First-principles data

We ran DFT (r2SCAN) on ZrNb3Ta2Au4 (Amm2) and found that its volume of the unit cell (Z = 2) is 361.4 Å³ and its volume per atom is 18.07 Å³.
When Be (P6_3/mmc) is calculated with optB88-vdW, the conventional cell volume (2 atoms) is 15.70 Å³.